DFT results

| compound | symmetry | method | result |
|---|---|---|---|
| HfO₂ | P6₂22, #180 | SevenNet-l3i5+D3(BJ) (machine-learned potential) | unit cell volume 223.0 Å³; number of atoms in the cell 9 |
| HfB₁₂ | Fm-3m, #225 | BEEF-vdW | conventional cell volume (52 atoms) 401.7 Å³ |
| TiPtYTe₅ | Pmmn, #59 | r2SCAN+rVV10 | volume of the unit cell (Z = 2) 464.2 Å³ |
| Ca₂Cs₄Cl₄IBr₃ | Amm2, #38 | hybrid DFT (HSE06) | volume of the conventional unit cell (28 atoms) 1106 Å³ |
| CaSb₃O₄Br₃ | I4mm, #107 | r2SCAN+rVV10 | unit-cell volume 420.2 Å³; number of atoms in the cell 22 |
| SnMg₂SiAs₄ | I-4, #82 | DFT (PBEsol) | unit-cell volume 406.5 Å³; number of formula units Z 2 |
| PbBr₂ | P6₃mc, #186 | rev-vdW-DF2 | unit cell volume (Z = 2) 212.4 Å³ |
| Ag₂Mg₂RbKTe₄ | C222, #21 | DFT (PBEsol) | volume of the unit cell 605.0 Å³; number of formula units Z 2 |
| MnYSi | P4/nmm, #129 | DFT (r2SCAN) | cell volume V (6 atoms) 116.0 Å³ |
| SnW | P6/mmm, #191 | TPSS | conventional cell volume 126.8 Å³; number of atoms in the cell 6 |
| NbTiSe₄ | P2/m, #10 | HSE06+D3(BJ) | volume of the conventional unit cell (Z = 1) 119.7 Å³ |
| Re₃N | P-6m2, #187 | DFT (r2SCAN) | cell volume V (Z = 1) 48.86 Å³ |
| SnGe₂ | Imma, #74 | DFT (r2SCAN) | volume of the conventional unit cell (12 atoms) 320.2 Å³; volume per atom 26.69 Å³ |
| LaCoAlCmO₆ | R3, #146 | DFT (r2SCAN) | unit cell volume (hexagonal axes, 30 atoms) 323.1 Å³ |
| AuBa₂SbSe₄ | Pmmm, #47 | DFT (PBEsol) | cell volume V (8 atoms) 240.4 Å³ |
| Zn₂Rb₂H₄ClF | I4/mmm, #139 | PET-MAD-S 1.6 (machine-learned potential) | volume of the conventional unit cell 305.3 Å³; number of formula units Z 2; volume per atom 15.27 Å³ |